DFT results

| compound | symmetry | functional | result |
|---|---|---|---|
| hexagonal Pd6Ga2Sb | P-62m | r²SCAN | stiffness coefficient c11 211 GPa; stiffness coefficient c12 143 GPa; stiffness coefficient c13 142 GPa; stiffness coefficient c33 130 GPa; stiffness coefficient c44 65.6 GPa |
| tetragonal ScMnFeB2 | I-4m2 | r²SCAN | stiffness coefficient c11 268 GPa; stiffness coefficient c12 197 GPa; stiffness coefficient c13 92.7 GPa; stiffness coefficient c33 389 GPa; stiffness coefficient c44 146 GPa; stiffness coefficient c66 199 GPa |
| orthorhombic Ca4GaSnN2 | Amm2 | r²SCAN | stiffness coefficient c11 124 GPa; stiffness coefficient c12 26.1 GPa; stiffness coefficient c13 34.6 GPa; stiffness coefficient c22 116 GPa; stiffness coefficient c23 24.4 GPa; stiffness coefficient c33 81.0 GPa |
| tetragonal Mn2FeGe | P4/mmm | r²SCAN | stiffness coefficient c11 161 GPa; stiffness coefficient c12 73.1 GPa; stiffness coefficient c13 90.2 GPa; stiffness coefficient c33 142 GPa; stiffness coefficient c44 98.0 GPa; stiffness coefficient c66 73.2 GPa |
| NiRh5In6 | P2/m | r²SCAN | stiffness coefficient c44 77.5 GPa; stiffness coefficient c55 32.2 GPa; stiffness coefficient c66 79.0 GPa; stiffness coefficient c15 -15.2 GPa; stiffness coefficient c25 15.5 GPa; stiffness coefficient c35 -5.5 GPa |
| Sr3TaO6 | P21/c | r²SCAN | stiffness coefficient c44 51.0 GPa; stiffness coefficient c55 41.9 GPa; stiffness coefficient c66 48.5 GPa; stiffness coefficient c15 6.9 GPa; stiffness coefficient c25 -16.1 GPa; stiffness coefficient c35 13.8 GPa |
| monoclinic Cs2CeSc2Se6 | C2/m | r²SCAN+rVV10 | stiffness coefficient c46 6.4 GPa |
| orthorhombic Zr2Ag3Al2 | Cmmm | r²SCAN | stiffness coefficient c44 16.1 GPa; stiffness coefficient c55 88.3 GPa; stiffness coefficient c66 49.2 GPa |
| orthorhombic Ca4Au3Al | Pmm2 | r²SCAN | stiffness coefficient c44 23.3 GPa; stiffness coefficient c55 17.4 GPa; stiffness coefficient c66 28.6 GPa |
| orthorhombic MnAsS | Pmn2_1 | r²SCAN | stiffness coefficient c44 50.0 GPa; stiffness coefficient c55 28.8 GPa; stiffness coefficient c66 35.3 GPa |
| monoclinic Bi2NiInO6 | Pc | r²SCAN+U | stiffness coefficient c44 67.3 GPa; stiffness coefficient c55 69.7 GPa; stiffness coefficient c66 48.5 GPa; stiffness coefficient c15 -2.2 GPa; stiffness coefficient c25 -3.9 GPa; stiffness coefficient c35 4.4 GPa |
| monoclinic Ni3Au2Zn4 | C2/m | r²SCAN | stiffness coefficient c11 215 GPa; stiffness coefficient c12 144 GPa; stiffness coefficient c13 116 GPa; stiffness coefficient c22 200 GPa; stiffness coefficient c23 138 GPa; stiffness coefficient c33 218 GPa |